We ran r2SCAN+D3(BJ) on the Y(Ir)⁰ defect in Y₄RuIr₂ (R-3m) (28-atom cell, μ_i = μ_i(pure element)) and found that its E_f is 4.22 eV.